{"compound": "Sb3S3O", "space_group": "P63/m", "method": "DFT-r2SCAN", "theoretical density [g/cm³]": 4.644, "average nearest-neighbor distance ⟨dNN⟩ [Å]": 2.301, "a [Å]": 8.271, "lattice constant c [Å]": 5.763, "average S-site bond length (6 nearest neighbors) [Å]": 2.908}
{"compound": "Pnma BaCO3(100) on top of P-3m1 La2O3(0001)", "method": "r2SCAN+rVV10", "separation work [J/m²]": 0.76, "minimum interfacial distance [Å]": 2.60, "interface dipole barrier [eV]": -0.65}